Computed values

r²SCAN + SOC run on LiZnN (space group F-43m) (remark: The undoped crystal's own electrons and holes change the coefficient by 10 μV/K or more up to 10¹⁸ per cm³ at 900 K, and the second set's often at heavier doping and lower temperature too. Those values hang on the gap, and on giving electrons and holes the same relaxation time. r2SCAN usually makes a gap too narrow. HSE06 gives these bands a gap of 1.90 eV) finished: undoped Seebeck coefficient at 600 K in the density-of-states scattering model = -841 μV K⁻¹, undoped Seebeck coefficient at 900 K in the density-of-states scattering model = -548 μV K⁻¹
r²SCAN+rVV10 and r²SCAN run on ErP₂Se₆Tl (space group P2₁, no. 4) finished: second-order elastic constant C46 = 1.1 GPa
DFT (r2SCAN) run on Li4(O2)3 (space group Cc) finished: distance between nearest oxygen atoms = 1.31 Å, shortest Li–O bond length = 1.94 Å
r²SCAN+U run on Cr₈O₂₁ (space group P1̄, no. 2) (remark: has imaginary modes; without LO-TO splitting) finished: highest phonon wavenumber at q = 0 (without LO–TO splitting) = 1088 cm^-1
DFT (r2SCAN) run on CuPt₂Sc (space group I4/mmm, no. 139) finished: reflectivity for light of wavelength 450 nm = 53 %, reflectivity for light of wavelength 550 nm = 55 %, reflectivity for light of wavelength 633 nm = 59 %, reflectivity for light of wavelength 650 nm = 60 %
r²SCAN+rVV10 run on NaLi2SbBr6 (space group R3) finished: shortest Li–Br bond length = 2.62 Å, shortest Sb–Br bond length = 2.77 Å, shortest Na–Br bond length = 2.89 Å
DFT (r2SCAN) run on Ge₄Li₃Ni₄ (space group I4̄3m, no. 217) finished: unscreened Drude plasma frequency ħω_p = 3.60 eV, lowest-energy plasmon = 14.79 eV, solar absorptivity of the opaque material = 45 %, light transmittance τv of a 10 nm layer = 23 %, average interband ε₂ between 800 and 2500 nm = 27
DFT (r2SCAN) run on Mo₆TaV₃ (space group P1̄, no. 2) finished: per-atom electron population of the occupied Ta(5d) states = 4.0, tantalum 5d band centre (filled states only, Fermi level at zero) = -2.18 eV, per-atom electron population of the occupied V(3d) states = 3.9, vanadium 3d band centre (filled states only, Fermi level at zero) = -1.54 eV, per-atom electron population of the occupied Mo(4d) states = 5.2, molybdenum 4d band centre (filled states only, Fermi level at zero) = -2.49 eV
r²SCAN with HSE06 band edges run on H₅PdRb₃ (space group P4/mbm, no. 127), Cuᵢ finished: ZPL (h⁺ capture at q = 0) = 2.79 eV, structural relaxation energy after a defect of charge 0 captures a hole = 0.65 eV, mean phonon energy of the q → q + 1 hole-capture transition with q = 0 = 123 meV, classical hole capture barrier from the configuration coordinate diagram (initial charge 0) = 1.77 eV, photoluminescence peak energy for radiative recombination of a valence-band hole with the defect in charge state 0 = 2.14 eV
r²SCAN+U run on AmFe₂O₆Sr (space group Pmn2₁, no. 31) finished: mean Bader atomic volume of strontium = 15.2 Å3, mean Bader atomic volume of iron = 7.4 Å3, mean Bader atomic volume of americium = 15.9 Å3, mean Bader atomic volume of oxygen = 12.0 Å3
DFT (r2SCAN) run on BaRhGa6 (space group P4/mmm) finished: color coordinate L* = 80, CIELAB a* (+ red, − green) = 3, CIELAB yellow-blue coordinate b* = 6, CIELAB chroma C* = 7
DFT (r2SCAN) run on AsBeCsO₄(100) (space group Pna2₁, no. 33), terminated by half a plane of Cs₂O₂, with BeAs, 2 O, O, O, 2 O, BeAs and Cs₂O₂ beneath finished: displacement of surface oxygen atoms away from the middle of the slab = -0.08 Å, displacement of surface cesium atoms away from the middle of the slab = -0.10 Å
PET-OMat-S (machine-learned potential) run on Ag₂MgS₄Sb (space group I4̄2m, no. 121) finished: lowest q = 0 optical phonon frequency ν_opt (minus sign if imaginary) = 36.60 cm^-1
r²SCAN+rVV10 run on Ga₃I₈Tl (space group C2/m, no. 12) finished: E above hull = 62 meV atom⁻¹, cohesive energy of the solid = 2.44 eV per atom, crystal density = 4.63 g/cc, ΔHf (incl. SOC) = -0.487 eV per atom
r²SCAN+rVV10 run on MnSbSe2I (space group C2/m), at 300 K finished: κL = 1.1 W m-1 K-1, κ_lat without phonon-isotope scattering = 1.1 W m-1 K-1, lattice thermal conductivity of a polycrystal with 100 nm grains = 0.89 W m-1 K-1, lattice contribution to the thermal diffusivity = 0.72 mm²/s, constant-volume heat capacity = 1.49 MJ/(m³ K), anharmonic phonon line width in % of frequency (heat-capacity-weighted average) = 4.3
r²SCAN+U run on VOF (space group Pmn21) finished: net magnetic moment μ = 0.67 μB/atom